Computed values

CMoN3Zr3 in Amm2, #38
functional: r2SCAN+SOC
formation energy from the elements: -1.4 eV atom⁻¹

InGaN2 in I-42d, N on Ga's site
functional: hybrid DFT (HSE06)
charge-state transition level (2+/+) referenced to the VBM: 1.20 eV
charge-state transition level (2+/+) under the CBM: 0.30 eV

AlAs3KNa5 in P2_1/c, #14
functional: DFT (r2SCAN)
shear modulus: 14 GPa
modulus of elasticity: 35 GPa

AgCuF6Mg in P-31c, #163
functional: DFT (r2SCAN)
distance to the convex hull: 26 meV/atom
cohesive energy (E_coh): 3.84 eV atom⁻¹
ρ_calc: 4.50 g/cm^3

SnZr in Pnma, #62
functional: DFT (r2SCAN)
zz component of the Zr electric-field-gradient tensor in its principal axis system: -1.38 ×10²¹ V/m²
asymmetry parameter η of the Zr EFG tensor: 0.68
abs(CQ) for Zr: 5.86 MHz
position of the highest-frequency peak in the zirconium NQR spectrum: 1.64 MHz
zz component of the Sn electric-field-gradient tensor in its principal axis system: 8.56 ×10²¹ V/m²
asymmetry parameter η of the Sn EFG tensor: 0.85

Al2B2Co3 in Cmmm, #65
functional: PBEsol+DMFT
max. long-lived d moment (PM state): 0.210 Bohr magnetons
largest unscreened (instantaneous) d-shell local moment: 1.381 Bohr magnetons
effective mass enhancement: 1.357

Ba2O6PbW in C2/m, #12
functional: WC
remark: doubtful
me*: 0.54 m₀

C20H20Cl4I2N4 in P-1, #2
functional: r2SCAN+rVV10
formation energy from the elements: 0.0 eV atom⁻¹

Fe3Ni8Rh in C2/m, #12
functional: DFT (r2SCAN)
remark: doubtful: it includes the strain energy of another functional's geometry
formation energy from the elements: -0.1 eV atom⁻¹

CdSeTeZn in Cc, #9
functional: r2SCAN + spin-orbit coupling
depth of the split-off band below the valence-band maximum: 0.62 eV
spin splitting of the valence band: 0.00 meV
spin splitting of the conduction band: 0.00 meV
spin-splitting strength α in the conduction band: 0.07 eV Å

Al2HgS3 in P-3m1, #164
functional: DFT (r2SCAN)
atomic volume: 22 Å^3/atom

NaO7P2Yb in P2_1/c, #14
functional: hybrid DFT (HSE06)
theoretical bandgap: 5.0 eV

CuMg2Rh2Sc5 in P4/mbm, #127
functional: DFT (r2SCAN)
Sc–Rh nearest-neighbor distance: 2.62 angstrom
Sc–Cu nearest-neighbor distance: 2.84 angstrom
Mg–Rh nearest-neighbor distance: 2.98 angstrom

GeMg2P4Pb in I-4, #82
functional: DFT (PBEsol)
me*: 0.37 m₀

Cs3I6La in P4_2/m, #84, iodine-site selenium (Se_I) (5-fold site), 1 in 24
functional: DFT (LDA)
remark: doubtful: it includes the strain energy of another functional's geometry
energy of substitution: 2.6 eV

Ba2HfSe4 in I4/mmm
functional: SevenNet-l3i5 (machine-learned potential)
lowest optical-branch frequency at the BZ center (negative for an imaginary mode): 25.42 cm-1

Ba2YTaO6 in Fm-3m, electrons
functional: HSE06 + spin-orbit coupling
(S²σ/τ)_max at T = 300 K: 18 ×10¹⁰ W/(m K² s)
(S²σ/τ)_max at T = 600 K: 54 ×10¹⁰ W/(m K² s)
(S²σ/τ)_max at T = 900 K: 91 ×10¹⁰ W/(m K² s)

Au2ScZr in P4/mmm, #123
functional: DFT (r2SCAN)
net magnetization: 0.0 Bohr magnetons per atom

CsGaHg2Te4 in I222, #23
functional: DFT (r2SCAN)
theoretical direct gap Eg,dir: 1.570 eV

iron(II) sulfide in Cmme, #67, at 600 K
functional: r2SCAN+rVV10
median mean free path of heat carriers: 27 nm
median group velocity vg of the heat carriers: 3.0 km/s
median phonon scattering time for heat-carrying modes: 7.9 ps

TaN(100)/1L-SnS junction
functional: r2SCAN+rVV10
remark: the sheet didn't stay whole
interfacial spacing: 2.75 angstrom
WF of the contact: 3.16 eV

Au3CaSi6Sr2 in C2/m, #12
functional: DFT (PBEsol)
remark: doubtful
cell length b: 12.47 angstrom

β-Ga2O3/β-Al0.25Ga1.75O3 on β-Al0.75Ga1.25O3(010)
functional: a dielectric-dependent hybrid + spin-orbit coupling
remark: this method failed a lab check: barrier for holes
VBO (first layer relative to the second layer): -0.0249 eV

Au31Mn9 in P4/m, #83
functional: DFT (r2SCAN)
orbital-resolved DOS at EF for Mn 3d (eV⁻¹ per Mn atom): 0.28
orbital-resolved DOS at EF for Au 5d (eV⁻¹ per Au atom): 0.068